First-principles data

Within HSE06 with spin–orbit coupling, holes in Ba3Ge2B6O16 (P-1) (remark: The holes are so heavy that they may hop rather than move in bands, which the calculation assumes) is found to have a thermopower at 300 K for a doping level of 1e+18 cm⁻³ of 721 μV K⁻¹, a thermopower at 300 K for a doping level of 1e+19 cm⁻³ of 523 μV K⁻¹, a thermopower at 300 K for a doping level of 1e+20 cm⁻³ of 325 μV K⁻¹ and a thermopower at 300 K for a doping level of 1e+21 cm⁻³ of 132 μV K⁻¹.
Within HSE06 with spin–orbit coupling, conduction electrons in BaNb₂O₃(PO₄)₂ (R3̄m) is found to have a thermopower at 300 K for a doping level of 1e+18 cm⁻³ of -526 μV K⁻¹, a thermopower at 300 K for a doping level of 1e+19 cm⁻³ of -329 μV K⁻¹, a thermopower at 300 K for a doping level of 1e+20 cm⁻³ of -147 μV K⁻¹ and a thermopower at 300 K for a doping level of 1e+21 cm⁻³ of -132 μV K⁻¹.
Within HSE06 with spin–orbit coupling, free holes in LiSrBS₃ (Pnma) is found to have a thermopower at 300 K for a doping level of 1e+18 cm⁻³ of 668 μV K⁻¹, a thermopower at 300 K for a doping level of 1e+19 cm⁻³ of 470 μV K⁻¹, a thermopower at 300 K for a doping level of 1e+20 cm⁻³ of 278 μV K⁻¹ and a thermopower at 300 K for a doping level of 1e+21 cm⁻³ of 113 μV K⁻¹.
Conduction electrons in ordered Sn₀.₂₅Ge₀.₇₅O₂ (Immm) was studied in HSE06 with spin–orbit coupling, where its thermopower at 300 K for a doping level of 1e+18 cm⁻³ equals -320 μV K⁻¹, its thermopower at 300 K for a doping level of 1e+19 cm⁻³ equals -141 μV K⁻¹ and its thermopower at 300 K for a doping level of 1e+20 cm⁻³ equals -37 μV K⁻¹.
Free holes in CdGeAsP (Cc) was studied in r2SCAN with spin–orbit coupling (remark: The undoped crystal's own electrons and holes change the coefficient by 10 μV/K or more up to 10¹⁸ per cm³ at 900 K, and the second set's often at heavier doping and lower temperature too. Those values hang on the gap, and on giving electrons and holes the same relaxation time. r2SCAN usually makes a gap too narrow. HSE06 gives these bands a gap of 1.06 eV), where its thermopower at 300 K for a doping level of 1e+18 cm⁻³ equals 342 μV K⁻¹, its thermopower at 300 K for a doping level of 1e+19 cm⁻³ equals 181 μV K⁻¹, its thermopower at 300 K for a doping level of 1e+20 cm⁻³ equals 98 μV K⁻¹ and its thermopower at 300 K for a doping level of 1e+21 cm⁻³ equals 45 μV K⁻¹.
Conduction electrons in Zn₄Si₂O₇(OH)₂·H₂O (Imm2) was studied in r2SCAN with spin–orbit coupling, where its thermopower at 300 K for a doping level of 1e+18 cm⁻³ equals -384 μV K⁻¹, its thermopower at 300 K for a doping level of 1e+19 cm⁻³ equals -195 μV K⁻¹ and its thermopower at 300 K for a doping level of 1e+20 cm⁻³ equals -60 μV K⁻¹.
Holes in C16H6O8Pb2 (C2/m) was studied in HSE06 with spin–orbit coupling, where its thermopower at 300 K for a doping level of 1e+18 cm⁻³ equals 602 μV K⁻¹, its thermopower at 300 K for a doping level of 1e+19 cm⁻³ equals 404 μV K⁻¹, its thermopower at 300 K for a doping level of 1e+20 cm⁻³ equals 205 μV K⁻¹ and its thermopower at 300 K for a doping level of 1e+21 cm⁻³ equals 32 μV K⁻¹.
Within r2SCAN with spin–orbit coupling, electrons in Sr2Sb2O2Se3 (C2/m) (remark: The undoped crystal's own electrons and holes change the coefficient by 10 μV/K or more up to 10¹⁸ per cm³ at 900 K, and the second set's often at heavier doping and lower temperature too. Those values hang on the gap, and on giving electrons and holes the same relaxation time. r2SCAN usually makes a gap too narrow. HSE06 gives these bands a gap of 1.12 eV) is found to have a thermopower at 300 K for a doping level of 1e+18 cm⁻³ of -474 μV K⁻¹, a thermopower at 300 K for a doping level of 1e+19 cm⁻³ of -284 μV K⁻¹, a thermopower at 300 K for a doping level of 1e+20 cm⁻³ of -130 μV K⁻¹ and a thermopower at 300 K for a doping level of 1e+21 cm⁻³ of -39 μV K⁻¹.